First-principles data

1. TbAl4 in Imma: r2SCAN CIELAB lightness 85, a* 1, b* -1, CIE 1976 a,b chroma 1
2. MgHg2S3 in Imm2: r2SCAN+rVV10 and r2SCAN conduction-band Fröhlich electron–phonon coupling constant 0.706, conduction-band polaron binding energy 19 meV, effective mass of the electron polaron 0.15 m0, valence-band Fröhlich constant 1.51, stabilisation energy of the hole polaron 41 meV, h⁺ polaron eff. mass 0.74 m0
3. ordered SnGe₀.₅Si₀.₅O₃ in #146: r2SCAN+rVV10 (remark: without LO-TO splitting) top zone-centre optical mode 770 1/cm
4. Sr₄SnO₆ in #167: r2SCAN hull distance 25 meV atom⁻¹, crystal binding energy relative to isolated atoms 5.24 eV/atom, calculated density 5.51 g/cm^3, formation energy with SOC -2.737 eV/atom
5. NH₄ScAs₂O₇ in #14, silicon on the arsenic site (Si_As), reduced coordinates (0.13, 0.59, 0.83), position 4e: r2SCAN with HSE06 band edges (remark: The perfect crystal gains by a distortion that a defect or a carrier set off in another calculation, so it is probably unstable at 0 K, and these numbers are for the undistorted form) zero-phonon line energy E_ZPL for capture of an electron by the defect with charge 0 4.32 eV, Franck-Condon shift dFC for capture of an electron by a center of charge 0 1.26 eV, ⟨ħω⟩ (e⁻ capture, initial q = 0) 77 meV, classical barrier for nonradiative electron capture in the 0 charge state 1.85 eV, peak emission energy Eem for electron capture at charge 0 (if radiative) 3.05 eV, emission linewidth at 300 K for electron capture by the 0 charge state 0.77 eV
6. LaCrSbO₆ in #9: r2SCAN+U Néel point 5.5 K, magnetic ordering temperature in the mean-field approximation 11 K, Curie–Weiss temperature 1.0 K, bandwidth of spin-wave excitations 3.7 meV, maximum magnon velocity v_max 1.1 km s⁻¹, lowest magnon velocity 0.64 km s⁻¹
7. YFe₂S₆ in #162: WC (remark: doubtful: it includes the strain energy of another functional's geometry) E_form -0.72 eV/atom
8. FrNa2AsS4 in I-42m: r2SCAN volume 29.2 Å³ per atom
9. K₃NpPu₃S₈ in #166: r2SCAN+rVV10 hull distance 8 meV atom⁻¹, crystal binding energy relative to isolated atoms 4.84 eV/atom, calculated density 5.25 g/cm^3, formation energy with SOC -1.919 eV/atom
10. Nb2Rh5Si in Pbam: r2SCAN Im ε_inter at ħω = 0.5 eV 41, Im ε_inter at ħω = 0.75 eV 36, Im ε_inter at ħω = 1 eV 32, Im ε_inter at ħω = 1.25 eV 32, Im ε_inter at ħω = 1.5 eV 30, Im ε_inter at ħω = 2 eV 29
11. ScZrPt₆ in #194: r2SCAN, from the Fermi surface average plasma frequency ωp 3.60 eV
12. LiTaTeO6 in R3: derived from HSE06, and from the study of self-trapping (r2SCAN, with the carrier's self-interaction removed), with any spin-orbit correction calculated Eg (incl. any SOC shift) − small electron polaron level depth 2.89 eV